First-principles data

Task: estimate the r²SCAN+U result for the Ba<sub>2</sub>MnTaO<sub>6</sub>(101) surface (I4/mmm, tetragonal) (terminated by a half-occupied layer of Mn, with BaO<sub>2</sub> beneath, from the bulk band edges).
Answer: surface ionization potential 3.83 eV

Task: estimate the DFT-r2SCAN result for the HfSnO<sub>4</sub>(100) surface (Cmmm, orthorhombic).
Answer: surface ionization potential 7.65 eV

Q: What does TASK give for the Na<sub>2</sub>HgSe<sub>2</sub>(110) surface (I4/mmm, tetragonal) (9.0 Å film)?
A: The surface ionization potential is 5.21 eV.

Q: What does DFT-r2SCAN give for the Sr<sub>4</sub>IrO<sub>6</sub>(11-20) surface (R-3c, rhombohedral) (terminated by 2 Sr, with 2 O beneath, from the bulk band edges)?
A: The surface ionization potential is 2.39 eV.

Q: What does DFT-r2SCAN give for the Y<sub>2</sub>Au<sub>5</sub>F<sub>21</sub>(010) surface (P2/c, monoclinic) (terminated by 2 F, with 2 F, Au, 2 F, Au<sub>2</sub>F<sub>4</sub> and 2 F beneath, from the bulk band edges)?
A: The surface ionization potential is 10.41 eV.

Task: estimate the HISS+SOC result for a 2D sheet of YHBrI (P-3m1, trigonal) (1 layer) (remark: doubtful).
Answer: surface ionization potential 6.66 eV

Q: What does r²SCAN+U give for the La<sub>3</sub>WO<sub>7</sub>(010) surface (P2<sub>1</sub>/m, monoclinic) (terminated by 2 O, with LaW beneath, from the bulk band edges)?
A: The surface ionization potential is 4.07 eV.

Q: What does DFT-r2SCAN give for the MgSi<sub>2</sub>B<sub>12</sub>(101) surface (Pnma, orthorhombic) (B-terminated, with SiB<sub>3</sub>, Mg, 2 B, 2 B, B, SiB<sub>3</sub>, Mg, 3 B, Si, B, 2 B, 2 B, 3 B and Si beneath, from the bulk band edges)?
A: The surface ionization potential is 5.05 eV.

Q: What does optB88-vdW give for the Sr<sub>2</sub>ZnO<sub>3</sub>(001) surface (C2/c, monoclinic) (5.9 Å film)?
A: The surface ionization potential is 4.60 eV.

Q: What does r²SCAN+rVV10 give for the RbTlHfSe<sub>3</sub>(001) surface (P2<sub>1</sub>/m, monoclinic)?
A: The surface ionization potential is 4.86 eV.

Q: What does r²SCAN+U give for the Sr<sub>2</sub>NiUO<sub>6</sub>(10-1) surface (P2<sub>1</sub>/c, monoclinic) (terminated by a half-occupied layer of O, with a half-occupied layer of O and O beneath, from the bulk band edges)?
A: The surface ionization potential is 5.74 eV.

Task: estimate the DFT-HSE06 result for the C<sub>4</sub>H<sub>14</sub>CdCl<sub>4</sub>N<sub>2</sub>(001) surface (P2<sub>1</sub>/c, monoclinic) (HCl-terminated, with H beneath, from the bulk band edges).
Answer: surface ionization potential 7.86 eV

Q: What does HSEsol give for the Fr<sub>2</sub>RbNbTe<sub>4</sub>(100) surface (I-42m, tetragonal) (18.4 Å film) (remark: doubtful: the cells may differ in a second way, such as a distortion that only some of them made, so their differences needn't come from the stated change)?
A: The surface ionization potential is 5.23 eV.

Q: What does DFT-HSE06 give for the BaCu<sub>2</sub>SnS<sub>4</sub>(10-10) surface (P3<sub>1</sub>21, trigonal) (S-terminated, with Sn, S and Cu beneath, from the bulk band edges)?
A: The surface ionization potential is 5.04 eV.

Task: estimate the r²SCAN+rVV10 result for the Te<sub>2</sub>Se<sub>4</sub>(010) surface (P-1, triclinic).
Answer: surface ionization potential 5.17 eV

Q: What does DFT-HSE06 give for the Ca<sub>2</sub>CrHfO<sub>6</sub>(001) surface (P2<sub>1</sub>/c, monoclinic) (terminated by 2 O, with CrHf beneath, from the bulk band edges)?
A: The surface ionization potential is 6.83 eV.

Task: estimate the DFT-HSE06 result for the Hg<sub>3</sub>ZrS<sub>2</sub>Cl<sub>6</sub>(100) surface (P2<sub>1</sub>/c, monoclinic) (SCl-terminated, with 3 Hg beneath, from the bulk band edges).
Answer: surface ionization potential 7.75 eV

Q: What does DFT-HSE06 give for the BaCuP<sub>2</sub>O<sub>7</sub>(001) surface (P-1, triclinic) (CuPO<sub>3</sub>-terminated, with O beneath, from the bulk band edges)?
A: The surface ionization potential is 8.56 eV.

Q: What does r²SCAN+rVV10 give for the Na<sub>2</sub>CdTe<sub>2</sub>(010) surface (Ibam, orthorhombic)?
A: The surface ionization potential is 5.04 eV.

Q: What does rVV10 give for the (0001) surface of MgNiO3 (R-3) (9.0 Å film)?
A: The surface ionization potential is 7.55 eV.

Task: estimate the DFT-r2SCAN result for the BaBeF<sub>4</sub>(100) surface (Pnma, orthorhombic) (Ba-terminated, with F beneath, from the bulk band edges).
Answer: surface ionization potential 7.22 eV

Q: What does DFT-HSE06 give for the (0001) surface of rhombohedral Bi2Se3 (R-3m) (ending in Se over Bi, from the bulk band edges)?
A: The surface ionization potential is 5.88 eV.

Task: estimate the GAM result for the (0001) surface of Fr2ThI6 (P-3m1) (13.7 Å film).
Answer: surface ionization potential 5.73 eV

Task: estimate the DFT-HSE06 result for a 2D sheet of MnCr<sub>2</sub>O<sub>8</sub> (P-3, trigonal) (2 layers).
Answer: surface ionization potential 9.83 eV